DFT results

r²SCAN+rVV10 with HSE06 band edges run on Cd4SeS3 (Pmn21), Li on Cd's site, site 2a at 0 0.16 0 (remark: further charges may be stable) finished: free-to-bound emission linewidth at room temperature (electron capture in charge state 0) = 0.43 eV
r2SCAN run on BaLa2(Te3O8)(TeO3)2 (No. 15) finished: specific heat capacity at constant volume cV (T = 298 K) = 0.345 J/g·K